- Rb<sub>2</sub>NaFeBr<sub>6</sub> [Fm-3m, No. 225]: M06-SX (remark: not the ground state) total magnetic moment 5.0 μB per formula unit
- Mn5B2Ga [I4/mcm]: GGA-PBEsol total magnetic moment 7.01 μB per formula unit
- TiZn<sub>2</sub> [P6<sub>3</sub>/mmc, No. 194]: BLYP total magnetic moment 1.15 μB per formula unit
- Hf4Pt2In5 [P2/m]: r²SCAN total magnetic moment 0.00 μB per formula unit